{"formula": "K2CdSiTe4", "sg": "Fmm2", "xc": "PBEsol", "harmonic mean of the directional hole effective masses [m_e]": 0.588}
{"formula": "MgHfCuZn", "sg": "F-43m", "xc": "r2SCAN", "shear modulus μ [GPa]": 55.4, "tensile modulus [GPa]": 141, "negative ratio of transverse to axial strain": 0.28, "D_calc [g/cm^3]": 8.45, "inverse volume compressibility [GPa]": 105, "universal anisotropy index A^U": 1.0}
{"formula": "TiRuSi", "sg": "Pnma", "case": "-3% biaxial strain in the (001) plane", "xc": "HSE06", "ΔE vs. the undeformed cell [meV per atom]": 16.79, "average in-plane stress (tensile positive) [GPa]": -6.768}
{"formula": "MgCl2·10H2O", "sg": "C2/m", "xc": "r2SCAN+rVV10", "hydrostatic pressure coefficient of the energy gap [meV/GPa]": 186, "calculated bandgap volume deformation potential αV [eV]": -3.92, "calculated direct band gap deformation potential ∂Eg,dir/∂ln V [eV]": -3.44, "inverse volume compressibility [GPa]": 21.1}
{"formula": "Y2C electride", "sg": "R-3m", "xc": "LDA", "formation enthalpy [eV/atom]": -0.33}
{"formula": "CdAlF5", "sg": "Immm", "case": "on the lattice of CuAlF5", "xc": "optB88-vdW", "calculated direct band gap [eV]": 5.774}
{"formula": "Y3GaN2", "sg": "P6_3/mmc", "xc": "r2SCAN", "avg. Bader charge (Y) [e]": 1.79, "avg. Bader charge (Ga) [e]": -1.35, "avg. Bader charge (N) [e]": -2.01}
{"formula": "K2Cd(CN)4", "sg": "Fd-3m", "xc": "RPBE", "calculated Eg (direct) [eV]": 6.16}
{"formula": "CsNi(SeO4)2", "sg": "R-3", "xc": "r2SCAN+U", "Se–O nearest-neighbor distance [angstrom]": 1.62, "Ni–O nearest-neighbor distance [angstrom]": 1.96, "Cs–O nearest-neighbor distance [angstrom]": 3.12}
{"formula": "EuCu4Sn2", "sg": "I4/mcm", "xc": "PET-OMat-S (machine-learned potential)", "formation enthalpy [eV/atom]": -0.25}
{"formula": "Ca2Rh3P2", "sg": "C2/m", "xc": "r2SCAN", "shear modulus μ [GPa]": 40.1, "tensile modulus [GPa]": 104, "negative ratio of transverse to axial strain": 0.29, "D_calc [g/cm^3]": 6.12, "inverse volume compressibility [GPa]": 82.6, "universal anisotropy index A^U": 0.42}
{"formula": "Sr2TeF2", "sg": "I4/mmm", "case": "Eu_{Sr}", "xc": "r2SCAN with HSE06 band edges", "zero-phonon line energy E_ZPL for capture of an electron by the defect with charge +1 [eV]": 2.61, "dFC (electron capture, initial charge state +1) [eV]": 0.35, "avg. phonon energy (e⁻ capture at q = +1) [meV]": 30, "lower limit of the Huang-Rhys parameter for electron capture at q = +1": 11.6, "classical barrier for nonradiative electron capture in the +1 charge state [eV]": 3.70, "peak emission energy Eem for electron capture at charge +1 (if radiative) [eV]": 2.26}
{"formula": "Ba2MgBi2", "sg": "Cmc21", "case": "at 300 K", "xc": "r2SCAN+rVV10", "κL [W m-1 K-1]": 1.5, "phonon thermal conductivity of the isotopically pure crystal [W m-1 K-1]": 1.5, "polycrystalline lattice thermal conductivity (100 nm grain size) [W m-1 K-1]": 1.1, "lattice component of thermal diffusivity [mm²/s]": 1.5, "CV [MJ/(m³ K)]": 1.02, "heat-capacity-weighted anharmonic linewidth-to-frequency ratio in percent": 1.6}
{"formula": "ZnTe", "sg": "P63mc", "xc": "r2SCAN and r2SCAN+rVV10", "maximum Pockels coefficient r_max [pm/V]": 4.12, "maximum n³r [pm/V]": 89.7, "largest n³r divided by the dielectric constant along the field [pm/V]": 8.73}
{"formula": "NbAl", "sg": "P63/mmc", "xc": "PBEsol", "Debye temperature from elastic constants [K]": 422.1}
{"formula": "Au2InSb", "sg": "Amm2", "xc": "r2SCAN", "Sb NQCC (absolute value) [MHz]": 74.7, "Sb NQR frequency ν_NQR (highest line) [MHz]": 20.2}
{"formula": "Cu2AuF8", "sg": "C2/m", "xc": "r2SCAN+rVV10", "formation enthalpy [eV/atom]": -1.40}
{"formula": "LaIr5P2", "sg": "Immm", "xc": "r2SCAN", "La 5d contribution to N(EF) in states per eV per La atom": 0.42, "La 4f contribution to N(EF) in states per eV per La atom": 0.047, "Ir 5d contribution to N(EF) in states per eV per Ir atom": 0.41, "P 3p contribution to N(EF) in states per eV per P atom": 0.14}
{"formula": "Ti4IrN2", "sg": "Cmcm", "xc": "r2SCAN", "formation enthalpy [eV/atom]": -1.46}
{"formula": "amorphous Sb49Ge17Te34", "xc": "r2SCAN with HSE06's shift", "remark": "a learned potential made the glass; this method failed a lab check: Tauc gap, between like materials", "calculated Tauc-plot optical bandgap [eV]": 0.305}
{"formula": "Cu4Si", "sg": "I4/m", "xc": "optB86b-vdW", "density of electronic states g(E) within roughly 0.4 eV on either side of the Fermi level [states/eV per atom]": 0.261}
{"formula": "MnGa2MoO6", "sg": "C2/c", "xc": "r2SCAN+U", "⟨V_Bader⟩(Mn) [Å3]": 9.7, "⟨V_Bader⟩(Ga) [Å3]": 8.8, "⟨V_Bader⟩(Mo) [Å3]": 10.6, "⟨V_Bader⟩(O) [Å3]": 13.2}
{"formula": "Pd3GeBi2", "sg": "Cmc2_1", "xc": "r2SCAN", "energy width ΔE of the hyperbolic window [eV]": 0.00, "average interband contribution to Im(ε) in the 800–2500 nm range": 56}
{"formula": "Cs2Hg3I8·H2O", "sg": "Cm", "xc": "r2SCAN+rVV10 and r2SCAN", "frequency ω of the strongest infrared-active mode [1/cm]": 3720, "absolute infrared intensity of the most intense band [km/mol]": 634, "total infrared intensity [km/mol]": 2330, "highest polar longitudinal optical phonon frequency [1/cm]": 3722}